Simulation summary

Within r²SCAN, UNi₂B₂C (I4/mmm) is found to have a largest site-resolved magnetic moment of 1.63 Bohr magnetons, a μ0M of 0.00 T, a magnitude of the spin polarisation of the Fermi-level density of states of 0.0 % and a lowest energy among non-FM spin configurations, referenced to FM of -72 meV per magnetic atom.
Within HSE06, of the electrons alone, at long wavelengths, Rb₂Pd(CN)₄ (P1̄) is found to have a n_max − n_min of 0.190 and a real part of the refractive index of 1.444.
Within GW (G0W0 from PBE), RbZnCO3F (P-6m2) is found to have a calculated electronic band gap of 3.05 eV.
Cs₂HgO₂ (I4/mmm) was studied in r²SCAN, where its heat of formation equals -1.16 eV per atom.
Within r²SCAN, La₂AgAl₃ (P6/mmm) is found to have an atomic volume of 24.7 Å^3/atom.
Within rev-vdW-DF2, a 2D sheet of BN (P6̄m2) (3 monolayers) is found to have an energy of cleavage of 0.38 J/m2.
Within r²SCAN, TlPaO3 (Pm-3m) is found to have a crystal density of 9.57 g cm⁻³ and an E_coh of 6.34 eV per atom.
LaI (P63/mmc) was studied in MACE-MPA-0 (machine-learned potential), where its c44 equals 38.66 GPa, its VRH Poisson's ratio equals 0.245, its longitudinal sound velocity vl (polycrystalline) equals 3.661 km/s, its shear sound speed (polycrystalline) equals 2.126 km/s and its Debye temperature ΘD from the average sound velocity equals 218.1 K.
ThZnGe (P6₃/mmc) was studied in r²SCAN, where its magnetization M equals 0.00 μB per atom.
Within r²SCAN, InTi₄N₃ (R3̄m) is found to have a heat of formation of -1.57 eV per atom.
Within r2SCAN+U+rVV10, TiVBr4F2 (P2/c) is found to have a crystal density of 4.12 g cm⁻³.
Within HSE, BaSrBiTaO₆ (R3) is found to have a calculated minimum direct energy gap of 3.80 eV, a calculated band gap with SOC of 3.24 eV, a crystal density of 7.69 g cm⁻³ and an energy relative to the most stable decomposition products of 53 meV per atom.
LiBeP (P6₃/mmc) was studied in HSE (remark: without LO-TO splitting), where its ω_max(Γ) equals 710 cm^-1.
K₂Cu₉S₈ (Immm) was studied in r²SCAN, where its atomic volume equals 17.8 Å^3/atom.
Hf2Ga (I4/mcm) was studied in r²SCAN, where its crystal density equals 12.06 g cm⁻³, its energy relative to the most stable decomposition products equals -9 meV per atom, its E_coh equals 5.65 eV per atom and its total density of states (TDOS) at EF equals 0.83 per eV per atom.
Ge₅Sb₄I₁₀ (P3̄m1) was studied in HSE, where its calculated electronic band gap equals 0.26 eV.
Within GGA-PBE, rock-salt MgS (Fm-3m) (+2% biaxial strain in the (001) plane) is found to have a calculated electronic band gap of 2.62 eV.
Within G0W0 from r2SCAN, Be₂P₂S₆ (P1̄) is found to have a calculated direct bandgap Eg,dir (G0W0 with SOC) of 3.64 eV and a smallest vertical gap minus band gap by single-shot GW including spin-orbit effects of 0.24 eV.
CsSb(OH)₄ (C2) was studied in HSE, where its heat of formation equals -1.23 eV per atom.
Within r²SCAN, Li₂TiO₃ (Imm2) is found to have a maximum thickness-mode coupling k_t² for longitudinal bulk acoustic waves of 37.7 %, a piezoelectric charge coefficient d33 along the direction of its maximum of 29.5 pC/N, a maximum longitudinal piezoelectric stress coefficient of 5.10 C/m², a maximum effective transverse piezoelectric coefficient e31,f of 2.11 C/m², a maximum piezoelectric voltage constant g33 of 80.4 mV m/N and a maximum energy harvesting figure of merit e31,f²/ε of 24.6 GPa.
YSc₂Zr₂Si₃ (Cmcm) was studied in r²SCAN, where its root mean square Fermi velocity equals 2.36 10⁵ m/s.
Within GGA-PBE, zincblende BeS (F4̄3m) (uniaxial strain ε = +3% along [111]) is found to have an atomic volume of 14.9 Å^3/atom.
NbWMoNi (F4̄3m) was studied in GGA-PBEsol, where its compression modulus equals 247 GPa.
Within HSE, TlYTe₂ (R3m) is found to have a calculated electronic band gap of 0.98 eV.